Computed values

Task: estimate the r2SCAN meta-GGA result for the V-Pd-Pt compound VPdPt (No. 44).
Answer: quadrupole coupling size (Pd) 67.9 MHz and highest NQR line (Pd) 20.3 MHz

Q: What does LDA (VWN) give for the Ni-In compound Ni2In3 (No. 164)?
A: The density of states within about 0.2 eV of the Fermi level is 0.339 states/eV per atom.

Task: estimate the r2SCAN meta-GGA result for LaPd8P2 (C2/m).
Answer: states at the Fermi level per eV per atom of its element (La 5d) 0.36, states at the Fermi level per eV per atom of its element (La 4f) 0.049, states at the Fermi level per eV per atom of its element (Pd 4d) 0.28 and states at the Fermi level per eV per atom of its element (P 3p) 0.41

Task: estimate the r²SCAN+rVV10 result for Au3In2Bi2 (C2/m).
Answer: unscreened plasma energy of free electrons 5.72 eV, least unscreened plasma energy over polarisations 4.35 eV, lowest plasmon 10.73 eV, plasmonic quality −ε1/ε2 at 633 nm 0.93, sunlight absorbed by an opaque piece 24 % and daylight through a 10 nm film 19 %